With DFT-r2SCAN, we obtain for Rb2MgMnF6 [Fm-3m] a formation energy per atom of -3.27 eV/atom.